[r2SCAN+rVV10] alpha-TiNI (Pmmn), (001) surface, ending in I over Ti: energy per unit area to cleave the crystal = 18.0 meV/Å², mean of the two principal surface stresses (tension positive) = 0.0 N/m
[r2SCAN+rVV10] Sm(NH₂SO₃)₃·H₂O (#2), (010) facet, terminated by H over N (remark: 4f levels left out): energy per unit area to cleave the crystal = 25.7 meV/Å², offset of occupied surface levels above the VB edge = 0.11 eV, mean of the two principal surface stresses (tension positive) = -0.1 N/m